Compound  Symmetry  System  Theory  Remark  Result
Rb2CoPu3O12  P-1  -  r2SCAN+U  -  absolute value of the spin moment μ_S at the Co site (SOC included) 2.84 μB; net spin magnetic moment including spin–orbit interaction 8.76 μB per formula unit
Ca2ZrSi4O12  P21/m  mobile holes (h⁺)  r2SCAN+SOC  -  Seebeck coefficient S at T = 900 K and doping concentration 1e+18 cm⁻³ 805 uV/K; Seebeck coefficient S at T = 900 K and doping concentration 1e+19 cm⁻³ 606 uV/K; Seebeck coefficient S at T = 900 K and doping concentration 1e+20 cm⁻³ 408 uV/K; Seebeck coefficient S at T = 900 K and doping concentration 1e+21 cm⁻³ 212 uV/K
MgGaZrN3  R3m  -  r2SCAN  -  crystallographic density D_x 5.43 g/cm^3; energy relative to competing phases 93 meV/atom; cohesive energy (E_coh) 5.30 eV atom⁻¹
AcH(CN2)  Cmcm  -  r2SCAN  -  nearest-neighbour bond length d(C–N) 1.23 angstrom; nearest-neighbour bond length d(Ac–H) 2.68 angstrom
Cs2Te3  Cmc21  -  r2SCAN+rVV10 and r2SCAN  signs depend on the cell's orientation  d15 31.2 pC/N; d24 -5.3 pC/N; d31 13.1 pC/N; d32 -4.6 pC/N; d33 12.4 pC/N
cubic CdF2(111) on top of antifluorite Na2Te(111)  -  -  r2SCAN+rVV10 with HSE06 band edges  -  valence band discontinuity ΔE_v (positive if higher in CdF2) -4.18 eV; conduction band discontinuity ΔE_c (positive if higher in CdF2) -1.67 eV
Ga7P4As3  R3m  -  r2SCAN  -  m_h* (harmonic average over directions) 0.219 m₀
Li2HgGeS3Se  Cm  -  HSE06  -  a-axis lattice constant 7.978 angstrom; lattice constant b 7.892 angstrom; c-axis lattice parameter 6.851 angstrom; crystallographic density D_x 4.351 g/cm^3; mean nearest-neighbour (NN) spacing 2.329 angstrom
Cs2La2TeSe3  P3m1  biaxial ε_∥ = +2%, (11-20) plane  HSE06  -  theoretical direct band gap 2.739 eV; m_h* (harmonic average over directions) 0.671 m₀; energy relative to the unstrained structure 5.400 meV/atom; mean in-plane stress (negative in compression) 1.136 GPa
Y2ZnTe  Cmcm  -  r2SCAN+rVV10  -  electronic DOS at the Fermi energy 0.63 per eV per atom
cubic CaO(100) on top of SiO2(001) [P41212]  -  -  r2SCAN+rVV10 with HSE06 band edges  -  valence band discontinuity ΔE_v (positive if higher in CaO) 1.37 eV; conduction band discontinuity ΔE_c (positive if higher in CaO) -0.877 eV
Hf2PSe2  R-3m  -  r2SCAN  -  λ_ep 0.46; proportion of the total e-ph coupling strength λ carried by the three lowest-lying branches 54 %; superconducting transition temperature 0.65 K; T_c^aniso 0.70 K; critical temperature T_c estimated with McMillan's equation 0.74 K; T_c^AD 0.75 K